Computed values

According to r2SCAN, Ba2AgZn3Sn4 [P-4m2] has a unit cell volume (Z = 1) of 258.7 Å³.
At the r2SCAN level, Pd6AuAl2 [Fmmm] shows a unit cell volume (36 atoms) of 535.8 Å³ and a volume per atom of 14.88 Å³.
According to PBE, tetragonal CsPb2Br5 [I4/mcm] has a unit cell volume of 1190 Å³ and a number of atoms in the cell of 32.
At the r2SCAN level, Sr3Zn6Sn5 [Pmmn] shows a unit cell volume (28 atoms) of 681.8 Å³.
According to PBE, Tb4N2Se3 [C2/m] has a unit cell volume of 422.5 Å³, a number of atoms in the cell of 18 and a volume per atom of 23.47 Å³.
According to HSE06, CrVO4-type GaPO4 has a unit cell volume (Z = 4) of 249.8 Å³.
According to SevenNet-0 (machine-learned potential), CuSiAsSe [R3m] has a unit cell volume (hexagonal axes) of 255.3 Å³, a number of formula units Z of 3 and a volume per atom of 21.28 Å³.
According to MS0, Au2Ag3 [R-3m] has a unit cell volume (hexagonal axes) of 252.1 Å³, a number of formula units Z of 3 and a volume per atom of 16.81 Å³.